Crystal  Space group  Functional  Remark  Result
CaIr2SiGe  P4/nmm  MACE-MPA-0 (machine-learned potential)  -  unit cell volume (Z = 2) 176.2 Å³
Cu2HgSiTe2Se2  Fmm2, no. 42  r2SCAN+rVV10  -  unit cell volume (Z = 4) 796.5 Å³
V(CN2)F  Cmcm, no. 63  r2SCAN+rVV10  -  unit cell volume (Z = 4) 212.6 Å³; volume per atom 10.63 Å³
CrNbS4 (chromium niobium sulfide)  P-6m2, no. 187  r2SCAN+rVV10  doubtful  unit cell volume (Z = 1) 107.5 Å³
V-Pd compound V4Pd  Fmmm, no. 69  HSE03  -  unit cell volume 268.5 Å³; number of atoms in the cell 20; volume per atom 13.43 Å³
SmMnTeO6  Cc, no. 9  r2SCAN+U  -  unit cell volume 464.4 Å³; number of atoms in the cell 36; volume per atom 12.90 Å³
RbCa2AsSe  I-4m2, no. 119  BLYP  -  unit cell volume (10 atoms) 429.0 Å³
Tl4USe5  I4/m  r2SCAN+rVV10  -  unit cell volume 587.8 Å³; number of formula units Z 2